| Crystal | Space group | Method | Remark | Unit cell volume [Å³] | Number of atoms in the cell | Volume per atom [Å³] |
|---|---|---|---|---|---|---|
| CuAg2 | Fmmm | r2SCAN meta-GGA | doubtful: the cells may differ in a second way, such as a distortion that only some of them made, so their differences needn't come from the stated change | 184.4 | 12 | 15.36 |